formula & space group & case & expt. & method & theoretical E$_{g}$ (direct) [eV] \\
\hline
AlP (aluminum monophosphide) & F-43m & with the lattice vectors of AlAs & unstrained AlP (cubic, F-43m): smallest direct gap = 3.6 eV (4.2 K, at Γ point) & HSE06@PBE & 3.113 \\